Computed values

* ZrBrCl (space group P2₁/m, no. 11), 2D sheet, thickness 1 layer: PET-OMat-S+D3(BJ) (machine-learned potential) cleavage energy 0.32 J/m2